1. orthorhombic YZrCo$_{8}$B$_{2}$ in Cmmm, orthorhombic: r2SCAN meta-GGA electrons per atom (filled shells, Y 4d) 2.3, band centre from the Fermi level (filled shells, Y 4d) -2.72 eV, electrons per atom (filled shells, Zr 4d) 3.0, band centre from the Fermi level (filled shells, Zr 4d) -2.69 eV, electrons per atom (filled shells, Co 3d) 7.8, band centre from the Fermi level (filled shells, Co 3d) -2.57 eV
2. LaGa$_{x}$Sc$_{1-x}$O$_{3}$ (x = 0.75)/K$_{0.5}$Ag$_{0.5}$Nb$_{0.75}$Sb$_{0.25}$O$_{3}$, strained to K$_{0.5}$Ag$_{0.5}$TaO$_{3}$ (001): a dielectric-dependent hybrid + spin-orbit coupling hole barrier from the first layer into the second -0.151 eV, calculated first layer's gap 6.40 eV, calculated second layer's gap 2.97 eV
3. monoclinic BaSeO$_{4}$ in P2$_{1}$/c, monoclinic, 300 K: r2SCAN meta-GGA median free path (heat carriers) 9.4 nm, median speed (heat carriers) 1.9 km/s, median lifetime (heat carriers) 4.3 ps
4. CaIrPN in P4/nmm: r2SCAN meta-GGA field gradient Vzz (Ca) -2.74 ×10²¹ V/m², field gradient's asymmetry (Ca) 0.00, quadrupole coupling size (Ca) 2.70 MHz, highest NQR line (Ca) 0.579 MHz, field gradient Vzz (P) -3.09 ×10²¹ V/m², field gradient's asymmetry (P) 0.00
5. trigonal SiO$_{2}$(10$\bar{1}$0)/cubic ZrO$_{2}$(110) interface: r²SCAN+rVV10 with HSE06 band edges valence offset (film less substrate) -0.08 eV, conduction offset (film less substrate) 2.78 eV
6. monoclinic V$_{2}$MoTe$_{5}$Se in Cm, monoclinic: r²SCAN+rVV10 elastic constant (C11) 105 GPa, elastic constant (C12) 31.0 GPa, elastic constant (C13) 15.4 GPa, elastic constant (C22) 102 GPa, elastic constant (C23) 15.0 GPa, elastic constant (C33) 30.3 GPa
7. orthorhombic Nd(SeO$_{3}$)Cl in Pnma, orthorhombic: r2SCAN meta-GGA electron effective mass 2.70 electron masses
8. orthorhombic Ca$_{3}$IrN$_{3}$ in Cmcm, orthorhombic, 300 K: r2SCAN meta-GGA lattice thermal conductivity (a) 5.1 W/(m K), lattice thermal conductivity (b) 5.2 W/(m K), lattice thermal conductivity (c) 7.3 W/(m K)
9. trigonal Ta$_{4}$CN in P312, trigonal: r²SCAN+rVV10 work of adhesion to Cu(111) by r2SCAN+rVV10 4.57 J/m²
10. triclinic C$_{9}$H$_{13}$CuIN$_{9}$S$_{3}$ in P$\bar{1}$, triclinic: r²SCAN+rVV10 elastic constant (C44) 7.9 GPa, elastic constant (C55) 4.8 GPa, elastic constant (C66) 7.6 GPa, elastic constant (C14) -0.8 GPa, elastic constant (C15) -0.2 GPa, elastic constant (C16) -1.4 GPa
11. tetragonal Ca$_{2}$LaGeN in P4/mmm, tetragonal: SevenNet-0 (machine-learned potential) volume 23.3 Å³ per atom
12. monoclinic Cu$_{5}$F$_{8}$ in C2/m, monoclinic: r2SCAN meta-GGA formation energy -1.57 eV per atom
13. tetragonal Pd$_{2}$Al$_{3}$ in I4/mmm, tetragonal: r2SCAN meta-GGA colour CIELAB (L*) 80, colour CIELAB (a*) -3, colour CIELAB (b*) 2, colour CIELAB (C*) 3
14. orthorhombic BaAg$_{2}$O$_{3}$ in Pmmn, orthorhombic: r2SCAN meta-GGA (remark: has imaginary modes) most imaginary phonon frequency -227 cm-1
15. orthorhombic LaRhPt in Imma, orthorhombic: r2SCAN meta-GGA bulk modulus 153 GPa
16. tetragonal NiRhP in P4/nmm, tetragonal, conduction electrons: r²SCAN + spin-orbit coupling (remark: The undoped crystal's own electrons and holes change the coefficient by 10 μV/K or more up to 10²¹ per cm³ at 300 K, up to 10²¹ at 600 K and up to 10²¹ at 900 K, and the second set's often at heavier doping and lower temperature too. Those values hang on the overlap, and on giving electrons and holes the same relaxation time. r2SCAN can close a real gap) Seebeck coefficient at 900 K (doping 1e+18 per cm³) -16 μV/K, Seebeck coefficient at 900 K (doping 1e+19 per cm³) -16 μV/K, Seebeck coefficient at 900 K (doping 1e+20 per cm³) -16 μV/K, Seebeck coefficient at 900 K (doping 1e+21 per cm³) -16 μV/K